- PrMg2(110) on top of BAs(110): r2SCAN+rVV10 with HSE06 band edges (remark: this method failed a lab check: a barrier's change between two metals on one substrate; 4f levels left out) Φ_Bn 1.33 eV, Φ_Bp 0.43 eV
- Li2RhPtCd2In2 (space group P-4m2): DFT-r2SCAN ρλ along the worst axis 11.4 ×10⁻¹⁶ Ω m²
- BaLa (space group P4/nmm, No. 129): DFT-r2SCAN formation enthalpy 0.09 eV/atom
- BaTe2(112)/CuInSe2(110) junction: r2SCAN+rVV10 with HSE06 band edges valence band discontinuity ΔE_v (positive if higher in BaTe2) 0.302 eV, conduction band discontinuity ΔE_c (positive if higher in BaTe2) 0.640 eV
- CsScSSe (space group R3m, No. 160): DFT-PBEsol min. optical phonon freq. at Γ (imag. as negative) 66.10 cm-1, average ε_∞ 6.595, mean phonon thermal conductivity κ_ph at a temperature of 300 K 2.901 W/(m·K), basal-plane (⊥ c) lattice thermal conductivity at T = 300 K 3.202 W/(m·K), lattice contribution to the c-axis thermal conductivity at 300 K 2.300 W/(m·K), average κ_L at 300 K (isotopically pure) 2.923 W/(m·K)
- triple perovskite LiBa3Os2O9: DFT-r2SCAN wavelength at the reflectance minimum 480 nm, R_min at the reflectivity dip 15 %
- Sr3P4O13 (space group P-1, No. 2), T = 300 K: DFT-r2SCAN κ_L,a 0.92 W/(m·K), lattice thermal conductivity along the b axis 1.0 W/(m·K), LTC along the c-axis 0.95 W/(m·K)
- zinc-blende GaAs (space group F-43m): G0W0 with spin-orbit coupling theoretical energy gap 1.46 eV [experiment: band gap = 1.43 eV (bulk)]
- WPt3 (space group I4/mmm): DFT-r2SCAN total magnetic moment per atom 0.00 μ_B/atom
- BSF (space group Amm2, No. 38): HSE06+D3 min. optical phonon freq. at Γ (imag. as negative) 79.76 cm-1
- Sr4AuSb2 (space group R-3m, No. 166): r2SCAN+rVV10 N_4d(E_F) of Sr in states/(eV·Sr atom) 0.53, N_5d(E_F) of Au in states/(eV·Au atom) 0.012, N_5s(E_F) of Sb in states/(eV·Sb atom) 0.056, N_5p(E_F) of Sb in states/(eV·Sb atom) 0.048
- LiSb2Te4 (space group R-3m, No. 166): derived from Eliashberg theory (on r2SCAN's linear response, with PBEsol's spin-orbit correction) depairing critical current density in the clean limit 0.61 MA/cm²
- HfPdCu (space group I4mm): PET-MAD-S 1.6 (machine-learned potential) min. optical phonon freq. at Γ (imag. as negative) 134.8 cm-1
- Ge3Se4 (space group C2/m, No. 12): DFT-r2SCAN (remark: has imaginary modes; without LO-TO splitting) ω_max(Γ) 242 cm-1
- GaScAl2N4 (space group I-4m2, No. 119): DFT-HSE06 lattice parameter along the a axis 4.259 Å, unit-cell edge length c 8.285 Å, mass density 4.965 g/cc, mean nearest-neighbour distance 2.020 Å
- CsLuW2O8 (space group P2/c, No. 13): DFT-r2SCAN NN W–O separation 1.73 Å, NN Lu–O separation 2.26 Å, NN Cs–O separation 3.09 Å
- V6SnGe (space group Amm2, No. 38): DFT-r2SCAN DOS(E_F) 0.73 per eV per atom
- WO3 (space group Pnma): r2SCAN with spin–orbit coupling SOC-induced valence-band spin splitting 0.00 meV, k-linear spin-splitting coefficient of the valence band 0.00 eV Å, spin splitting of the conduction band 0.00 meV, spin-splitting parameter α of the conduction band 0.00 eV Å
- YSF (space group R-3m, No. 166): DFT-r2SCAN vibrational Helmholtz free energy at 50 K 42 meV atom⁻¹, vibrational Helmholtz free energy at 100 K 39 meV atom⁻¹, vibrational Helmholtz free energy at 200 K 25 meV atom⁻¹, vibrational Helmholtz free energy at 298 K 1 meV atom⁻¹, vibrational Helmholtz free energy at 600 K -113 meV atom⁻¹, vibrational Helmholtz free energy at 1000 K -323 meV atom⁻¹
- NiPtCuZn (space group F-43m, No. 216): DFT-r2SCAN plasma frequency 5.43 eV, r.m.s. Fermi speed 8.51 ×10⁵ m/s, resistivity–mean free path product (ρλ) 14.2 ×10⁻¹⁶ Ω m²
- LiPd6Ge (space group Fm-3m, No. 225): DFT-r2SCAN mean atomic volume 14.5 Å3/atom
- CaCu2Sn2 (space group C2/m), start: PBEsol: G₀W₀@PBEsol τ_e at 2 eV (G₀W₀, PBEsol starting point) 13.1 fs, electron IMFP at 2 eV from PBEsol-based G0W0 6.8 nm, PBEsol+G0W0 quasiparticle lifetime of holes 2 eV below the Fermi level 8.6 fs, hole inelastic mean free path at 2 eV (G0W0 on top of PBEsol) 3.3 nm, electron IMFP at 5 eV from PBEsol-based G0W0 1.1 nm
- NbCoAuZn (space group P4mm, No. 99): DFT-r2SCAN Co-site μ_spin magnitude (incl. SOC) 1.53 μ_B
- Ga2Al4Sb3As3 (space group Cm): MACE-MPA-0 (machine-learned potential) (remark: without LO-TO splitting) ω_max(Γ) 325 cm-1